According to r2SCAN meta-GGA, SrMnRhO6 (P312) (at 600 K) has a heat-carrier mean free path (median) of 7.2 nm, a median vg (heat carriers) of 2.7 km s⁻¹ and a median relaxation time τ of the heat carriers of 2.9 ps.
At the r2SCAN meta-GGA level, VCrRh2 (P4/mmm) shows a colour parameter L* of 86, a CIELAB red-green coordinate a* of 0.00, a b* of 1 and a CIELAB chroma of 1.
According to r2SCAN+rVV10, rhombohedral AuBiSe₂ (R3̄m, No. 166) has an energy above the convex hull of 152 meV per atom, a cohesive energy (E_coh) of 3.09 eV per atom, a crystal density of 7.40 g/cm³ and an energy of formation including the spin-orbit interaction of -0.060 eV per atom.
At the r2SCAN+rVV10 level, a neutral In vacancy (V_In) in trigonal InSiS₃ (P3̄1m, No. 162) (In-rich) shows an unrelaxed formation energy E_f of 5.47 eV.